According to r²SCAN+rVV10, Fm3̄m Pt(111) on top of R3̄c AlF₃(0001) has a shortest distance across the interface of 2.20 Å and an interface dipole of -2.26 eV. At the r²SCAN+rVV10 level, Fm3̄m Pt(111) on top of Fm3̄m SrTe(100) shows a shortest distance across the interface of 2.68 Å and an interface dipole of 2.43 eV. According to r²SCAN+rVV10, P6₃/mmc Zr(0001) on top of Pbcn CaNb₂O₆(100), lattice match 2 has a shortest distance across the interface of 2.18 Å and an interface dipole of 4.25 eV. According to r²SCAN+rVV10, C2/m TaSb₂(101̄) on top of Pnnm RuAs₂(010) has a shortest distance across the interface of 2.57 Å and an interface dipole of -0.02 eV. At the r²SCAN+rVV10 level, P63mc Ru7B3(10-10) on P2/c ScTaO4(010) shows a shortest distance across the interface of 2.06 Å and an interface dipole of 0.702 eV. At the r²SCAN+rVV10 level, Fm-3m NdTe(100) on P63/mmc MoS2(0001) shows a shortest distance across the interface of 2.82 Å and an interface dipole of -1.85 eV. According to r²SCAN+rVV10, Fm-3m SrF2(111) on P41212 SiO2(001) has a shortest distance across the interface of 1.62 Å and an interface dipole of -2.62 eV. At the r²SCAN+rVV10 level, Pm3̄m HoTl(110) on top of Fm3̄m MnO(100) shows a shortest distance across the interface of 2.22 Å and an interface dipole of 1.39 eV.